Computed values

[r²SCAN] ScAgGa in P-6m2, hexagonal: unit cell volume = 55.11 Å³, number of atoms in the cell = 3
[BEEF-vdW] ZnSb2Te in R3m: unit cell volume (hexagonal axes) = 402.5 Å³, number of formula units Z = 3
[r²SCAN] Li8Sm7Ge10 in Cmmm, orthorhombic: unit cell volume = 988.0 Å³, number of formula units Z = 2, volume per atom = 19.76 Å³
[r²SCAN] AgHg3BiO6 in R-3c, rhombohedral: unit cell volume (hexagonal axes, 66 atoms) = 1067 Å³
[PET-OMat-S (machine-learned potential)] ZrNbCSi in R3m, rhombohedral: unit cell volume (hexagonal axes, Z = 3) = 183.5 Å³
[PBEsol] Hf3VN4 in Pmmm, orthorhombic: unit cell volume (8 atoms) = 86.63 Å³
[LDA] SrCaIr4Ge4 in Cmmm: unit cell volume = 353.9 Å³, number of formula units Z = 2
[r²SCAN] MnFeH2 in P4/mmm, tetragonal: unit cell volume (Z = 1) = 29.04 Å³
[BLYP] Ba2GaSe4 in P2_1/c, monoclinic: unit cell volume (56 atoms) = 1907 Å³
[rMS-RPBEl] CaMg2Zn3 in P4/mmm: unit cell volume = 120.4 Å³, number of formula units Z = 1, volume per atom = 20.07 Å³
[SevenNet-0 (machine-learned potential)] Ca3ZnS4 in Pm-3m: unit cell volume (Z = 1) = 175.5 Å³, volume per atom = 21.93 Å³
[PBE] ScBiO3 in R3c: unit cell volume (hexagonal axes) = 424.1 Å³, number of atoms in the cell = 30
[MACE-MPA-0 (machine-learned potential)] Cd2SnCuO4 in P4mm (remark: doubtful: it relaxed to a cell whose proportions differ from the given one's by over 8%): unit cell volume (Z = 1) = 111.0 Å³
[PBEsol] Hf6P2As in P-62m, hexagonal: unit cell volume (Z = 1) = 160.7 Å³, volume per atom = 17.85 Å³
[r2SCAN+D3(BJ)] SiP in P-3m1: unit cell volume (4 atoms) = 81.65 Å³
[r²SCAN] Ni7Ir2Al8Si2 in R-3m, rhombohedral: unit cell volume (hexagonal axes) = 711.4 Å³, number of formula units Z = 3
[r²SCAN] PbMg4S3Se2 in C2/m, monoclinic: unit cell volume = 414.6 Å³, number of atoms in the cell = 20
[r²SCAN] GaAlNP in R3m, rhombohedral: unit cell volume (hexagonal axes, 12 atoms) = 186.1 Å³, volume per atom = 15.51 Å³
[PBE] YCu4Al8 in I4/mmm, tetragonal: unit cell volume (Z = 2) = 398.2 Å³, volume per atom = 15.32 Å³
[r²SCAN] Cu2Al in Cmcm, orthorhombic: unit cell volume = 148.3 Å³, number of formula units Z = 4
[r²SCAN] Sc7Pd39Sn8SiB in Imm2, orthorhombic: unit cell volume (112 atoms) = 1905 Å³
[rVV10] dwornikite (NiSO4·H2O): unit cell volume = 347.8 Å³, number of formula units Z = 4
[r²SCAN] NbIr2B2 in Imm2, orthorhombic: unit cell volume (Z = 2) = 115.8 Å³
[HSE06] CaPdF5 in C2/c, monoclinic: unit cell volume = 432.1 Å³, number of formula units Z = 4, volume per atom = 15.43 Å³
[PBEsol] Pb2ZrTiO6 in Fm-3m, cubic: unit cell volume = 522.8 Å³, number of atoms in the cell = 40, volume per atom = 13.07 Å³
[r2SCAN+U] MgV3O6 in P1, triclinic: unit cell volume (10 atoms) = 112.1 Å³
[MS0] AuSbTe in C2/m, monoclinic: unit cell volume = 303.8 Å³, number of formula units Z = 4
[PBEsol] antifluorite Mg2Ge in Fm-3m: unit cell volume = 257.4 Å³, number of formula units Z = 4, volume per atom = 21.45 Å³
[rVV10] NbIn2 in P4/mmm, tetragonal: unit cell volume = 67.06 Å³, number of formula units Z = 1, volume per atom = 22.35 Å³
[HSE06] HgCd5S2Te4 in P3m1, trigonal: unit cell volume (Z = 1) = 382.9 Å³
[PBEsol] ZrZnAg in P4/nmm, tetragonal: unit cell volume (6 atoms) = 105.4 Å³
[r²SCAN] Ti3W in P4/mmm, tetragonal: unit cell volume = 67.12 Å³, number of formula units Z = 1